| Formula | Space group | Functional | ΔE_hull [meV/atom] | Cohesive energy of the solid [eV atom⁻¹] | Crystal density [g/cm3] |
|---|---|---|---|---|---|
| Al₂(Se₂O₅)(SeO₃)₂ | Pc | DFT (r2SCAN) | 0.0 | 4.38 | 4.00 |